1. Sc2Mn3Ga (R-3m), under 5 GPa: PBEsol+DMFT electronic specific-heat coefficient γ 19.170 mJ/(mol K²)
2. VMoP2 (P-3m1): PBEsol+DMFT electronic specific-heat coefficient γ 5.488 mJ/(mol K²)